DFT results

Task: estimate the r²SCAN result for Ag7Au5 (Pmm2).
Answer: cell volume V 208.3 Å³, number of formula units Z 1 and volume per atom 17.36 Å³

Q: What does r²SCAN+SOC give for Zr5TiSi4 (P4/m)?
A: The cell volume V is 182.1 Å³ and the number of formula units Z is 1.

Task: estimate the r²SCAN+rVV10 result for SrOs2P2 (I4/mmm).
Answer: cell volume V 184.1 Å³ and number of atoms in the cell 10

Task: estimate the r²SCAN+rVV10 result for Mg2CdAs2 (Cm).
Answer: cell volume V (20 atoms) 433.2 Å³

Q: What does r²SCAN+rVV10 give for In2AlP3 (Imm2)?
A: The cell volume V (12 atoms) is 283.6 Å³.

Q: What does LDA give for Mg6TiO8 (Fm-3m)?
A: The cell volume V (60 atoms) is 578.0 Å³ and the volume per atom is 9.634 Å³.

Task: estimate the r²SCAN result for Mg4Cu4InSn3 (P-43m).
Answer: cell volume V 237.1 Å³ and number of formula units Z 1

Q: What does r²SCAN give for Cu2TiGa (Fm-3m)?
A: The cell volume V (16 atoms) is 212.0 Å³.